DFT results

compound & symmetry & case & method & remark & result & experimental value \\
\hline
Sc$_{6}$GaBi$_{2}$ intermetallic & P$\bar{6}$2m, no. 189 & - & r2SCAN & - & mean field temperature 832 K; Curie Weiss temperature 807 K; magnon bandwidth 849 meV & - \\
Sc$_{4}$MgPdCu$_{2}$ intermetallic & R$\bar{3}$m, no. 166 & - & r2SCAN & - & resistivity times mean free path along worst axis 18.1 ×10⁻¹⁶ Ω m² & - \\
Y3BiO3 & C2/m & - & HSE06 + spin-orbit coupling & - & undoped Seebeck coefficient (best conducting, 600 K) 634 μV/K; undoped Seebeck coefficient (best conducting, 900 K) 452 μV/K; undoped Seebeck coefficient (second, 600 K) -371 μV/K; undoped Seebeck coefficient (second, 900 K) -284 μV/K; undoped Seebeck coefficient (third, 600 K) -60 μV/K; undoped Seebeck coefficient (third, 900 K) -94 μV/K & - \\
Y$_{3}$Zn$_{2}$Ga$_{4}$ intermetallic & C2/m, no. 12 & point defect In$_{\mathrm{Ga}}$ (next to 2 Ga and 1 Zn), 1 out of 12 & HSE06 & - & substitution energy 0.48 eV & - \\
ordered Ta$_{0.5}$Nb$_{0.5}$Mo & P4/mmm, no. 123 & - & r2SCAN & - & formation energy -0.16 eV per atom & - \\
cesium iron iridium oxide (CsFeIrO$_{6}$) & P312, no. 149 & - & r2SCAN & - & mean field temperature 536 K; Curie Weiss temperature 536 K & - \\
potassium nickel oxide (K$_{3}$NiO$_{2}$) & P4$_{2}$/mnm, no. 136 & - & r2SCAN & without LO-TO splitting & highest zone-center phonon frequency 683 cm⁻¹ & - \\
AgBr$_{3}$Fr$_{2}$I$_{3}$Lu & Fmm2, no. 42 & - & PBEsol & - & hole mass (harmonic mean over directions) 0.512 m_e; highest zone-centre vibration of the computed cell 165.5 cm⁻¹ & - \\
Mg$_{5}$GaSn intermetallic & P4/mmm, no. 123 & point defect Ga$_{\mathrm{Sn}}$[0], cell size N$_{atoms}$ = 28 & LDA & - & density of states within about 0.4 eV of the Fermi level 0.321 states/eV per atom & - \\
P6222 NbSi2(10-10) on F-43m CdTe(110) & - & - & r²SCAN+rVV10 & - & shortest distance across 2.69 Å; interface dipole -0.90 eV & - \\
ordered BaMnRhAs$_{1.5}$P$_{0.5}$ & C2, no. 5 & - & r2SCAN & - & volume 20.4 Å³ per atom & - \\
copper manganese chromium sulfide (CuMnCrS$_{4}$) & Imma, no. 74 & - & r2SCAN & - & elastic constant (C44) 48.0 GPa; elastic constant (C55) 49.1 GPa; elastic constant (C66) 37.6 GPa & - \\
magnesium platinum palladium antimonide (MgPt$_{4}$PdSb) & P4/mmm, no. 123 & - & HSE06 & - & lowest optical phonon at the zone centre (negative if imaginary) 73.46 cm⁻¹ & - \\
Na4V2(PO4)3 & Cc & - & r²SCAN+U & - & states at the Fermi level 0.27 per eV per atom & - \\
C6H22Br4N2Sn & P-1 & on the lattice of C6H22Cl4N2Sn & DSH & - & computed smallest direct gap 6.843 eV & - \\
C$_{2}$Nb$_{3}$P$_{2}$Zr & P3m1, no. 156 & - & r2SCAN & - & lowest optical phonon at the zone centre (negative if imaginary) 122.3 cm⁻¹ & - \\
CaBiO3 & P21/c & - & HSE06 + spin-orbit coupling & - & undoped conductivity over relaxation time (900 K) 0.0013 ×10¹⁸ per Ω m s & - \\
ordered In$_{0.25}$Ga$_{0.75}$N & P3m1, no. 156 & point defect O$_{\mathrm{N}}$, 1b: 1/3, 2/3, 0.92, μ$_{i}$ fixed by equilibrium with the host's decomposition phases & r²SCAN with HSE06 band edges & - & formation energy with Fermi level in mid gap -0.50 eV & - \\
ordered ZnS$_{0.2}$Te$_{0.8}$ & I$\bar{4}$, no. 82 & - & HSE06 & - & computed smallest direct gap 2.236 eV; median energy of the optical transitions 5.601 eV & - \\
C8H3Cl3N2O2 & P-1 & - & r²SCAN+rVV10 & - & formation energy -0.24 eV per atom & - \\
Ag2HgGeS4 & I-42m & - & HSE06 & - & computed band gap 1.23 eV & - \\
Cu6AuZn5 & Immm & - & r2SCAN & - & resistivity times mean free path along worst axis 10.4 ×10⁻¹⁶ Ω m² & - \\
cesium chromium neptunium sulfide (Cs$_{2}$CrNp$_{2}$S$_{6}$) & C2/m, no. 12 & - & r²SCAN+rVV10 & - & nearest neighbours (Cr–S) 2.49 Å; nearest neighbours (Np–S) 2.73 Å; nearest neighbours (Cs–S) 3.44 Å & - \\
calcium manganese oxide (CaMn$_{2}$O$_{4}$) & Pbcn, no. 60 & - & r²SCAN+U & - & density 4.12 g/cm³ & CaMn2O4 (marokite, Pbcm): density = 4.63 g/cm³ (single crystal, X-ray density) \\
CdCrF6 & R-3 & Ag substituting for Cd, 1 in 4 & r2SCAN & - & lattice constant a 5.086 Å; lattice constant c 14.14 Å; mean distance from the doped site to its 6 nearest neighbours 2.295 Å; change in volume per atom -0.834 % & - \\
Sc$_{3}$Pd$_{4}$Cd intermetallic & R$\bar{3}$m, no. 166 & - & r2SCAN & - & unscreened plasma energy of free electrons 5.26 eV; lowest plasmon 10.68 eV; plasmonic quality −ε1/ε2 at 633 nm 0.60; sunlight absorbed by an opaque piece 37 %; daylight through a 10 nm film 51 %; width of hyperbolic range 0.00 eV & - \\
MgZr$_{3}$Al intermetallic & Cmcm, no. 63 & - & r2SCAN & - & elastic constant (C11) 132 GPa; elastic constant (C12) 75.9 GPa; elastic constant (C13) 52.9 GPa; elastic constant (C22) 153 GPa; elastic constant (C23) 28.8 GPa; elastic constant (C33) 162 GPa & - \\
Cl$_{3}$IIn$_{2}$KTl & Pm, no. 6 & - & PBEsol & - & volume 30.9 Å³ per atom & - \\
magnesium molybdenum oxide (MgMo$_{5}$O$_{8}$) & P2$_{1}$/c, no. 14 & - & r2SCAN & - & volume 11.5 Å³ per atom & - \\
BaTa2O6 & Pbam & - & r2SCAN & - & electron density of states mass 2.5 m_e; effective density of conduction states at 300 K 9.7e+19 per cm³; distance to the next conduction band 0.09 eV; hole mass 2.2 m_e; hole density of states mass 2.8 m_e; effective density of valence states at 300 K 1.2e+20 per cm³ & - \\
VPt2Al & Fm-3m & - & HSE06 & - & lowest optical phonon at the zone centre (negative if imaginary) 63.31 cm⁻¹ & - \\
(112) AlBaFO$_{4}$Sr$_{2}$ surface & I4/mcm, no. 140 & outermost layer a half-occupied layer of Al$_{2}$F$_{2}$, subsurface O, from the bulk band edges & HSE06 & - & surface electron affinity -0.46 eV & - \\